tetragonal copper gallium sulfide (Cu<sub>3</sub>GaS<sub>4</sub>) (I-42m) by r2SCAN -> total magnetic moment per formula unit 0.00 μB
trigonal titanium molybdenum rhenium selenide (TiMoReSe<sub>6</sub>) (P3m1) by PBEsol+SOC -> total magnetic moment per formula unit 0.23 μB
Ag2ZnVTe4 (I-4) by PBEsol+SOC (remark: another spin order may be lower) -> total magnetic moment per formula unit 1.02 μB
orthorhombic lanthanum gallium silicide (La<sub>3</sub>Ga<sub>2</sub>Si<sub>3</sub>) (Cmcm) by r2SCAN -> total magnetic moment per formula unit 0.49 μB